First-principles data

With r2SCAN, we obtain for CaZnGeO4 (Cmcm) an isochoric heat capacity (50 K) of 21.0 J/(mol K), an isochoric heat capacity (100 K) of 56.7 J/(mol K), an isochoric heat capacity (200 K) of 107.1 J/(mol K), an isochoric heat capacity (298 K) of 133.0 J/(mol K), an isochoric heat capacity (600 K) of 161.7 J/(mol K) and an isochoric heat capacity (1000 K) of 169.4 J/(mol K).
With r2SCAN, we obtain for triclinic CaGe2O5 an isochoric heat capacity (50 K) of 14.4 J/(mol K), an isochoric heat capacity (100 K) of 52.8 J/(mol K), an isochoric heat capacity (200 K) of 112.0 J/(mol K), an isochoric heat capacity (298 K) of 144.8 J/(mol K), an isochoric heat capacity (600 K) of 181.6 J/(mol K) and an isochoric heat capacity (1000 K) of 192.8 J/(mol K).